Ag7In3 intermetallic in C2/m, #12 by SevenNet-l3i5 (machine-learned potential) => volume of the conventional unit cell (Z = 2) 388.3 Å³
MnCu4Hg5 intermetallic in P4/mmm, #123 by DFT (r2SCAN) => volume of the conventional unit cell 167.2 Å³, number of formula units Z 1
magnesium zinc oxide (MgZn5O6) in P31m, #157 by DFT-PBEsol => volume of the conventional unit cell 142.3 Å³, number of atoms in the cell 12
Ge2SeTe in R-3m by vdW-DF-cx => volume of the conventional unit cell (hexagonal axes) 296.3 Å³, number of formula units Z 3
PtS in P42/mmc by DFT-PBE => volume of the conventional unit cell 76.24 Å³, number of atoms in the cell 4
sodium cerium cadmium sulfide (Na3Ce2CdS6) in C2/m, #12 by DFT (r2SCAN) => volume of the conventional unit cell (Z = 2) 558.2 Å³
ZrTiGe2O8 in I-4, #82 by vdW-DF3-opt2 => volume of the conventional unit cell (24 atoms) 241.8 Å³
calcium ruthenium oxide (Ca2Ru3O8) in C2/m, #12 by DFT (r2SCAN) => volume of the conventional unit cell 332.5 Å³, number of formula units Z 2